Compound, Space group, Functional, Result
Sc2Sb2S3Te3, "P2/m, monoclinic", r2SCAN+D3(BJ), unit cell volume 270.9 Å³; number of atoms in the cell 10
LiSeO3F, "C2/m, monoclinic", r2SCAN+D4, unit cell volume (24 atoms) 324.5 Å³; volume per atom 13.52 Å³
Hf5Cu, P4/mmm, PBEsol, unit cell volume 118.8 Å³; number of atoms in the cell 6; volume per atom 19.80 Å³
Hg2GeS4, "Pmn21, orthorhombic", r2SCAN, unit cell volume 348.6 Å³; number of atoms in the cell 14
RuCrSbO7, "P-1, triclinic", r2SCAN+U+rVV10, unit cell volume 210.6 Å³; number of atoms in the cell 20; volume per atom 10.53 Å³
As4Sb4TeSe5, "P2/m, monoclinic", rVV10, unit cell volume 382.2 Å³; number of formula units Z 1
InTi, "P4/mmm, tetragonal", r2SCAN, unit cell volume (Z = 1) 38.70 Å³
CsGeF3, P21/m, PBEsol, unit cell volume (10 atoms) 223.9 Å³
Pt4SiGe3, Pm, PBE, unit cell volume 146.9 Å³; number of atoms in the cell 8
SnCdAg2Se4, "I-42m, tetragonal", r2SCAN+rVV10, unit cell volume (Z = 2) 440.6 Å³; volume per atom 27.54 Å³
GaCoRhMn, "F-43m, cubic", r2SCAN, unit cell volume 204.0 Å³; number of atoms in the cell 16
Sb3Se4, "C2/m, monoclinic", r2SCAN+rVV10, unit cell volume (Z = 2) 386.8 Å³
SnTi2S4Te2, "Cm, monoclinic", optB88-vdW, unit cell volume (Z = 2) 445.1 Å³
ThNaKF6, "P-3, trigonal", PBE, unit cell volume (18 atoms) 283.0 Å³; volume per atom 15.72 Å³
SnHfO4, "C2/m, monoclinic", PBEsol, unit cell volume (24 atoms) 332.6 Å³; volume per atom 13.86 Å³
Ca2PbBr6, P-31m, r2SCAN+rVV10, unit cell volume 300.3 Å³; number of formula units Z 1
Mg8EuSr7O16, "Pm, monoclinic", r2SCAN0, unit cell volume 416.0 Å³; number of atoms in the cell 32; volume per atom 13.00 Å³
Cu3Ni6Ru4Co2, "C2/m, monoclinic", PBEsol, unit cell volume (Z = 2) 343.6 Å³
rock salt potassium hydride, -, r2SCAN, unit cell volume 181.7 Å³; number of atoms in the cell 8
Zr4Hf3Sc8ZnN16, "R3m, rhombohedral", r2SCAN, unit cell volume (hexagonal axes) 1107 Å³; number of formula units Z 3
Nb3K2Cl9, "C2/m, monoclinic", r2SCAN+rVV10, unit cell volume 1390 Å³; number of formula units Z 4
MnBSi, "P21/m, monoclinic", PBEsol, unit cell volume 58.30 Å³; number of atoms in the cell 6; volume per atom 9.717 Å³
NbAg2KS4, "I-42m, tetragonal", PBE, unit cell volume 417.3 Å³; number of formula units Z 2
V, Im-3m, revPBE, unit cell volume 27.53 Å³; number of atoms in the cell 2; volume per atom 13.77 Å³
VTiSi4, "F222, orthorhombic", PET-OMat-S (machine-learned potential), unit cell volume (24 atoms) 323.3 Å³; volume per atom 13.47 Å³
PtTi2S4Se2, "P3m1, trigonal", rVV10, unit cell volume 186.3 Å³; number of atoms in the cell 9
stannane, "C2/c, monoclinic", r2SCAN+rVV10, unit cell volume (20 atoms) 293.2 Å³; volume per atom 14.66 Å³
Co3Ni, "Pm-3m, cubic", LDA, unit cell volume (Z = 1) 40.15 Å³
PtCr3N, "P-4m2, tetragonal", r2SCAN, unit cell volume (Z = 1) 61.89 Å³; volume per atom 12.38 Å³
LaLiGe, "Pnma, orthorhombic", r2SCAN, unit cell volume 278.5 Å³; number of atoms in the cell 12
Al3RhS6, "R-3, rhombohedral", r2SCAN+D3(BJ)-ATM, unit cell volume (hexagonal axes) 518.7 Å³; number of formula units Z 3
lanthanum aluminum germanide, "I41md, tetragonal", r2SCAN, unit cell volume (12 atoms) 282.6 Å³